We ran r2SCAN meta-GGA on Ti2Zn2Ga (Cmmm) and found that its unscreened plasma energy of free electrons is 4.55 eV, its least unscreened plasma energy over polarisations is 3.82 eV, its lowest plasmon is 14.88 eV, its plasmonic quality −ε1/ε2 at 633 nm is 0.24, its sunlight absorbed by an opaque piece is 39 % and its daylight through a 10 nm film is 28 %. When RhPt2Ge4 (No. 12) is calculated with r2SCAN meta-GGA, the unscreened plasma energy of free electrons is 3.70 eV, the least unscreened plasma energy over polarisations is 2.45 eV, the lowest plasmon is 19.43 eV, the sunlight absorbed by an opaque piece is 45 %, the daylight through a 10 nm film is 23 % and the width of hyperbolic range is 0.00 eV. We ran r2SCAN meta-GGA on LaY5Cu4 (No. 123) and found that its unscreened plasma energy of free electrons is 4.04 eV, its least unscreened plasma energy over polarisations is 2.81 eV, its lowest plasmon is 11.81 eV, its plasmonic quality −ε1/ε2 at 633 nm is 0.53, its sunlight absorbed by an opaque piece is 37 % and its daylight through a 10 nm film is 39 %. When CuZn2Ga (No. 63) is calculated with r2SCAN meta-GGA, the unscreened plasma energy of free electrons is 7.04 eV, the least unscreened plasma energy over polarisations is 5.28 eV, the lowest plasmon is 13.60 eV, the plasmonic quality −ε1/ε2 at 633 nm is 0.17, the sunlight absorbed by an opaque piece is 29 % and the daylight through a 10 nm film is 8 %. When Hf2ZrNbN (No. 123) is calculated with r2SCAN meta-GGA, the unscreened plasma energy of free electrons is 4.62 eV, the least unscreened plasma energy over polarisations is 4.48 eV, the lowest plasmon is 18.68 eV, the plasmonic quality −ε1/ε2 at 633 nm is 0.12, the sunlight absorbed by an opaque piece is 42 % and the daylight through a 10 nm film is 25 %. We ran r2SCAN meta-GGA on DyAuIn (No. 189) and found that its unscreened plasma energy of free electrons is 3.40 eV, its least unscreened plasma energy over polarisations is 1.71 eV, its lowest plasmon is 12.60 eV, its sunlight absorbed by an opaque piece is 42 %, its daylight through a 10 nm film is 23 % and its width of hyperbolic range is 0.32 eV. When Ca2Ag5Zn (No. 63) is calculated with r2SCAN meta-GGA, the unscreened plasma energy of free electrons is 4.41 eV, the least unscreened plasma energy over polarisations is 3.38 eV, the lowest plasmon is 8.12 eV, the plasmonic quality −ε1/ε2 at 633 nm is 1.7, the sunlight absorbed by an opaque piece is 22 % and the daylight through a 10 nm film is 38 %. We ran r2SCAN meta-GGA on Sr3Pt4In4 (Immm) and found that its unscreened plasma energy of free electrons is 3.85 eV, its least unscreened plasma energy over polarisations is 3.31 eV, its lowest plasmon is 11.85 eV, its plasmonic quality −ε1/ε2 at 633 nm is 0.37, its sunlight absorbed by an opaque piece is 41 % and its daylight through a 10 nm film is 36 %. When Pd5PtCu2 (No. 55) is calculated with r2SCAN meta-GGA, the unscreened plasma energy of free electrons is 5.67 eV, the least unscreened plasma energy over polarisations is 5.51 eV, the plasmonic quality −ε1/ε2 at 633 nm is 0.80, the sunlight absorbed by an opaque piece is 26 %, the daylight through a 10 nm film is 22 % and the width of hyperbolic range is 0.00 eV. We ran r2SCAN meta-GGA on Mg3AuAl3Ge2 (No. 189) and found that its unscreened plasma energy of free electrons is 3.39 eV, its least unscreened plasma energy over polarisations is 3.30 eV, its lowest plasmon is 15.42 eV, its sunlight absorbed by an opaque piece is 44 %, its daylight through a 10 nm film is 11 % and its width of hyperbolic range is 0.00 eV. When Ca2MgPt7P3 (No. 119) is calculated with r2SCAN meta-GGA, the unscreened plasma energy of free electrons is 2.38 eV, the least unscreened plasma energy over polarisations is 1.29 eV, the lowest plasmon is 15.92 eV, the plasmonic quality −ε1/ε2 at 633 nm is 0.26, the sunlight absorbed by an opaque piece is 41 % and the daylight through a 10 nm film is 25 %. We ran r2SCAN meta-GGA on Sc5Au4Sn (No. 123) and found that its unscreened plasma energy of free electrons is 4.32 eV, its least unscreened plasma energy over polarisations is 3.40 eV, its lowest plasmon is 12.49 eV, its plasmonic quality −ε1/ε2 at 633 nm is 0.25, its sunlight absorbed by an opaque piece is 43 % and its daylight through a 10 nm film is 41 %. We ran r2SCAN meta-GGA on MgCo3Al2 (No. 123) and found that its unscreened plasma energy of free electrons is 4.22 eV, its least unscreened plasma energy over polarisations is 3.71 eV, its lowest plasmon is 17.82 eV, its plasmonic quality −ε1/ε2 at 633 nm is 0.02, its sunlight absorbed by an opaque piece is 45 % and its daylight through a 10 nm film is 28 %. We ran r2SCAN meta-GGA on TmPt2Sn (P63/mmc) and found that its unscreened plasma energy of free electrons is 4.84 eV, its least unscreened plasma energy over polarisations is 3.17 eV, its lowest plasmon is 13.76 eV, its plasmonic quality −ε1/ε2 at 633 nm is 0.33, its sunlight absorbed by an opaque piece is 43 % and its daylight through a 10 nm film is 42 %. When TaRu3P2 (No. 26) is calculated with r2SCAN meta-GGA, the unscreened plasma energy of free electrons is 2.00 eV, the least unscreened plasma energy over polarisations is 1.28 eV, the sunlight absorbed by an opaque piece is 45 %, the daylight through a 10 nm film is 15 %, the width of hyperbolic range is 0.00 eV and the mean interband ε2 from 800 to 2500 nm is 27. When MgWRh2 (No. 123) is calculated with r2SCAN meta-GGA, the unscreened plasma energy of free electrons is 6.45 eV, the least unscreened plasma energy over polarisations is 6.25 eV, the lowest plasmon is 11.18 eV, the plasmonic quality −ε1/ε2 at 633 nm is 0.07, the sunlight absorbed by an opaque piece is 36 % and the daylight through a 10 nm film is 18 %.